Q: What does Boltzmann equation in r²SCAN give for Ta2O5 (space group Pmmn)?
A: The off-diagonal share of the lattice thermal conductivity at room temperature from r2SCAN Boltzmann transport is 4.64 %, the κ$_{L}$,max/κ$_{L}$,min (r2SCAN, 300 K) is 3.68, the lattice thermal conductivity along the least conductive direction at room temperature (r2SCAN) is 4.78 W/m·K, the mean relative phonon linewidth at room temperature (r2SCAN) is 2.7 % and the r2SCAN BTE lattice thermal conductivity at room temperature, averaged over x, y and z is 10.85 W/m·K.
When Ta2O5 (phase not stated) is measured, the thermal conductivity is 0.2 W/(m K) (thin film coating, photothermal displacement).

Q: What does Boltzmann equation in r²SCAN give for Cu$_{2}$MgSiTeSe$_{3}$ (space group Cm, No. 8)?
A: The off-diagonal share of the lattice thermal conductivity at room temperature from r2SCAN Boltzmann transport is 2.34 %, the max-to-min anisotropy ratio of the phonon thermal conductivity at room temperature from r²SCAN BTE calculations is 1.17, the lattice thermal conductivity along the least conductive direction at room temperature (BTE, r2SCAN) is 4.02 W/m·K, the mean relative phonon linewidth at room temperature (r2SCAN) is 2.2 % and the r2SCAN BTE lattice thermal conductivity at room temperature, averaged over x, y and z is 4.32 W/m·K.

Task: estimate the Boltzmann equation in r²SCAN result for CuPtF6 (space group P-1).
Answer: off-diagonal share of the lattice thermal conductivity at room temperature from r2SCAN Boltzmann transport 13.28 % and mean fractional phonon linewidth at room temperature from r²SCAN Boltzmann transport calculations 3.44 %

Q: What does Boltzmann equation in r²SCAN give for TiGeO4 (space group Cmmm)?
A: The off-diagonal share of the lattice thermal conductivity at room temperature from r2SCAN Boltzmann transport is 2.59 %, the max-to-min anisotropy ratio of the phonon thermal conductivity at room temperature from r²SCAN BTE calculations is 2.18, the lattice thermal conductivity along the least conductive direction at room temperature (BTE, r2SCAN) is 12.61 W/m·K, the mean fractional phonon linewidth at room temperature from r²SCAN Boltzmann transport calculations is 2.40 % and the orientationally averaged κ$_{lat}$ at room temperature from r2SCAN is 18.8 W/m·K.

Q: What does Boltzmann equation in r²SCAN give for Ti$_{8}$O$_{13}$ (space group R$\bar{3}$, No. 148)?
A: The off-diagonal share of the lattice thermal conductivity at room temperature from r2SCAN Boltzmann transport is 26.81 %, the max-to-min anisotropy ratio of the phonon thermal conductivity at room temperature from r²SCAN BTE calculations is 1.13, the lattice thermal conductivity along the least conductive direction at room temperature (BTE, r2SCAN) is 2.48 W/m·K, the mean fractional phonon linewidth at room temperature from r²SCAN Boltzmann transport calculations is 4.46 % and the orientationally averaged κ$_{lat}$ at room temperature from r2SCAN is 2.59 W/m·K.

Task: estimate the Boltzmann equation in r²SCAN result for Cu$_{2}$ZnSnTe$_{3}$Se (space group Cm, No. 8).
Answer: off-diagonal share of the lattice thermal conductivity at room temperature from r2SCAN Boltzmann transport 1.25 % and mean relative phonon linewidth at room temperature (r2SCAN) 1.5 %

Q: What does Boltzmann equation in r²SCAN+rVV10 give for La2OSe2 (space group P21/c)?
A: The off-diagonal share of the lattice thermal conductivity at room temperature from r2SCAN Boltzmann transport is 8.77 %, the max-to-min anisotropy ratio of the phonon thermal conductivity at room temperature from r²SCAN BTE calculations is 1.38, the lattice thermal conductivity along the least conductive direction at room temperature (BTE, r2SCAN) is 2.10 W/m·K, the mean fractional phonon linewidth at room temperature from r²SCAN Boltzmann transport calculations is 1.81 % and the average lattice thermal conductivity at room temperature (r2SCAN+rVV10) is 2.57 W/m·K.

Task: estimate the Boltzmann equation in r²SCAN result for MgZn$_{2}$S$_{3}$ (space group Cmc2$_{1}$, No. 36).
Answer: off-diagonal share of the lattice thermal conductivity at room temperature from r2SCAN Boltzmann transport 0.90 %, max-to-min anisotropy ratio of the phonon thermal conductivity at room temperature from r²SCAN BTE calculations 1.16, lattice thermal conductivity along the least conductive direction at room temperature (BTE, r2SCAN) 14.48 W/m·K, mean fractional phonon linewidth at room temperature from r²SCAN Boltzmann transport calculations 1.33 % and orientationally averaged κ$_{lat}$ at room temperature from r2SCAN 15.6 W/m·K

Task: estimate the Boltzmann equation in r²SCAN result for AgZn$_{2}$InTe$_{4}$ (space group I$\bar{4}$2m, No. 121).
Answer: off-diagonal share of the lattice thermal conductivity at room temperature from r2SCAN Boltzmann transport 2.00 %, max-to-min anisotropy ratio of the phonon thermal conductivity at room temperature from r²SCAN BTE calculations 1.07, lattice thermal conductivity along the least conductive direction at room temperature (BTE, r2SCAN) 3.63 W/m·K, mean fractional phonon linewidth at room temperature from r²SCAN Boltzmann transport calculations 1.70 % and orientationally averaged κ$_{lat}$ at room temperature from r2SCAN 3.8 W/m·K

Task: estimate the Boltzmann equation in r²SCAN result for B3 BeSe.
Answer: off-diagonal share of the lattice thermal conductivity at room temperature from r2SCAN Boltzmann transport 0.34 %, max-to-min anisotropy ratio of the phonon thermal conductivity at room temperature from r²SCAN BTE calculations 1.00, lattice thermal conductivity along the least conductive direction at room temperature (BTE, r2SCAN) 100.24 W/m·K, mean fractional phonon linewidth at room temperature from r²SCAN Boltzmann transport calculations 0.20 % and orientationally averaged κ$_{lat}$ at room temperature from r2SCAN 100.0 W/m·K

Q: What does Boltzmann equation in r²SCAN give for ilmenite MgSnO$_{3}$?
A: The off-diagonal share of the lattice thermal conductivity at room temperature from r2SCAN Boltzmann transport is 2.05 %, the max-to-min anisotropy ratio of the phonon thermal conductivity at room temperature from r²SCAN BTE calculations is 1.07, the lattice thermal conductivity along the least conductive direction at room temperature (BTE, r2SCAN) is 13.12 W/m·K, the mean fractional phonon linewidth at room temperature from r²SCAN Boltzmann transport calculations is 1.25 %, the r2SCAN BTE lattice thermal conductivity at room temperature, averaged over x, y and z is 13.76 W/m·K and the mean phonon thermal conductivity κ$_{ph}$ at room temperature and 20 nm grain size calculated with the r2SCAN functional is 4.07 W/m·K.
Experimentally, MgSnO3 (phase not stated) has a thermal conductivity of 8.08 W/(m K) (321.7 K, bulk density 5.18 g/cm3, water absorption 0.26%).

Q: What does Boltzmann equation in r²SCAN+rVV10 give for La$_{3}$AlS$_{6}$ (space group Cmc2$_{1}$, No. 36)?
A: The off-diagonal share of the lattice thermal conductivity at room temperature from r2SCAN Boltzmann transport is 4.88 %, the max-to-min anisotropy ratio of the phonon thermal conductivity at room temperature from r²SCAN BTE calculations is 1.39, the lattice thermal conductivity along the least conductive direction at room temperature (BTE, r2SCAN) is 2.82 W/m·K, the mean fractional phonon linewidth at room temperature from r²SCAN Boltzmann transport calculations is 1.52 % and the average lattice thermal conductivity at room temperature (r2SCAN+rVV10) is 3.36 W/m·K.

Q: What does Boltzmann equation in r²SCAN give for Ba$_{3}$SrZn$_{2}$W$_{2}$O$_{12}$ (space group R3m, No. 160)?
A: The off-diagonal share of the lattice thermal conductivity at room temperature from r2SCAN Boltzmann transport is 25.45 %, the max-to-min anisotropy ratio of the phonon thermal conductivity at room temperature from r²SCAN BTE calculations is 1.02, the lattice thermal conductivity along the least conductive direction at room temperature (r2SCAN) is 2.30 W/m·K, the mean fractional phonon linewidth at room temperature from r²SCAN Boltzmann transport calculations is 3.69 % and the r2SCAN BTE lattice thermal conductivity at room temperature, averaged over x, y and z is 2.31 W/m·K.

Task: estimate the Boltzmann equation in r²SCAN result for CuZn$_{3}$InS$_{5}$ (space group P1, No. 1).
Answer: off-diagonal share of the lattice thermal conductivity at room temperature from r2SCAN Boltzmann transport 1.75 %, max-to-min anisotropy ratio of the phonon thermal conductivity at room temperature from r²SCAN BTE calculations 1.16, lattice thermal conductivity along the least conductive direction at room temperature (BTE, r2SCAN) 11.16 W/m·K, mean fractional phonon linewidth at room temperature from r²SCAN Boltzmann transport calculations 1.91 % and orientationally averaged κ$_{lat}$ at room temperature from r2SCAN 11.93 W/m·K

Q: What does Boltzmann equation in r²SCAN+rVV10 give for CsLaCdTe$_{3}$ (space group Cmcm, No. 63)?
A: The off-diagonal share of the lattice thermal conductivity at room temperature from r2SCAN Boltzmann transport is 8.70 %, the κ$_{L}$,max/κ$_{L}$,min (r2SCAN+vdW, 300 K) is 3.55, the κ$_{lat}$ along the lowest-conductivity axis (T = 300 K, r2SCAN+rVV10) is 0.38 W/m·K, the mean phonon Γ/ω (r2SCAN+vdW, 300 K) is 2.5 % and the r2SCAN BTE lattice thermal conductivity at room temperature, averaged over x, y and z is 0.86 W/m·K.

Task: estimate the Boltzmann equation in r²SCAN+rVV10 result for GdSnTe (space group P4/nmm, No. 129).
Answer: off-diagonal share of the lattice thermal conductivity at room temperature from r2SCAN Boltzmann transport 3.00 % and mean fractional phonon linewidth at room temperature from r²SCAN Boltzmann transport calculations 1.20 %